First-principles data

[r2SCAN+rVV10] tetragonal Cu2HgSnTe4 (space group I-42m), neutral vacancy on the copper sublattice, at the Cu-rich extreme: E_f (unrelaxed) = 0.44 eV, Δμ_tot = 0.0 μB
[r²SCAN] orthorhombic Gd7YO12 (space group I2_12_12_1), neutral vacancy on the oxygen sublattice, 8d site (0.1, 0.14, 0.37), O-rich conditions: E_f (unrelaxed) = 6.93 eV, Δμ_tot = 0.0 μB
[r²SCAN] tetragonal double perovskite Sr2GaSbO6, neutral vacancy on the gallium sublattice, at the Ga-rich extreme: E_f (unrelaxed) = 10.77 eV, Δμ_tot = 1 μB
[r²SCAN] BaSrTi2O6 (space group I4mm), neutral Sr vacancy, Sr-rich: E_f (unrelaxed) = 10.30 eV, Δμ_tot = 0.0 μB
[r²SCAN] α-BaZn2As2, neutral vacancy on the arsenic sublattice, As-rich growth conditions, 4c site at fractional coordinates (0.48, 0.25, 0.66): E_f (unrelaxed) = 3.38 eV
[r²SCAN] monoclinic Ti4VPd (space group C2/m), neutral vacancy on the palladium sublattice, at the Pd-rich extreme: E_f (unrelaxed) = 3.17 eV, Δμ_tot = 0.0 μB
[r²SCAN] triclinic Ba3Ge2B6O16 (space group P-1), neutral vacancy on the boron sublattice, 2i, frac. coords. 0.46 0.3 0.97, μ_B at the B-rich limit: E_f (unrelaxed) = 10.83 eV, Δμ_tot = 1 μB
[r²SCAN] tetragonal Ta9VO25 (space group I-4), neutral vacancy on the tantalum sublattice, 8g (0.12, 0.68, 1.0), tantalum-rich growth: E_f (unrelaxed) = 20.01 eV, Δμ_tot = 1 μB
[r²SCAN] cubic Cu2ZnO4 (space group Fd-3m), neutral vacancy on the copper sublattice, at the Cu-rich extreme: E_f (unrelaxed) = 6.19 eV
[r²SCAN] Mg3Ir (space group P63/mmc), neutral Mg vacancy, site 4f at 1/3 2/3 0.58, Mg-rich: E_f (unrelaxed) = 2.11 eV, Δμ_tot = 0.0 μB
[r2SCAN+rVV10] cubic BaPtAs (space group P2_13), neutral vacancy on the platinum sublattice, at the Pt-rich extreme: E_f (unrelaxed) = 1.51 eV, Δμ_tot = 0.0 μB
[r²SCAN] hexagonal TiCr2AlC2 (space group P6_3/mmc), neutral vacancy on the chromium sublattice, at the Cr-rich extreme: E_f (unrelaxed) = 3.81 eV, Δμ_tot = 0.1 μB
[r²SCAN] monoclinic Ba6Sr2Mg (space group C2/m), neutral vacancy on the strontium sublattice, at the Sr-rich extreme (remark: ends as Mg on Sr's site beside a vacancy of Mg): E_f (unrelaxed) = 1.22 eV, Δμ_tot = 0.9 μB
[r²SCAN] tetragonal Fe6GaSi (space group P4/mmm), neutral vacancy on the iron sublattice, 1a site (0, 0, 0), Fe-rich conditions: E_f (unrelaxed) = 1.15 eV, Δμ_tot = -1.3 μB
[r²SCAN] wurtz-kesterite Ag2ZnSiS4, neutral vacancy on the sulfur sublattice, 2a site (0.41, 0.32, 0.27), S-rich conditions: E_f (unrelaxed) = 3.80 eV, Δμ_tot = 0.0 μB
[r²SCAN] orthorhombic La6Ni2Pd (space group Immm), neutral vacancy on the palladium sublattice, Wyckoff position 2d at (0.5, 0, 0.5), in the Pd-rich limit: E_f (unrelaxed) = 2.18 eV, Δμ_tot = 0.0 μB